Simulation summary

## Ta4Mo3 (space group R-3m, rhombohedral)
r2SCAN-L results
unit cell volume (hexagonal axes, Z = 3): 357.5 Å³

## Y3TaSe7 (space group Cmcm, orthorhombic)
r2SCAN results
conventional cell volume (Z = 4): 1171 Å³
volume per atom: 26.62 Å³

## NaGaS2 (space group I-42d, tetragonal)
r2SCAN+rVV10 results
conventional cell volume: 356.3 Å³
number of formula units Z: 4

## LiCuVF6 (space group P321, trigonal)
PBE+U results
unit-cell volume (27 atoms): 302.4 Å³